DFT results

formula & symmetry & theory & net moment [μB/formula unit] \\
\hline
Cs2AuBi & Pmma & r2SCAN+rVV10 & 0.00 \\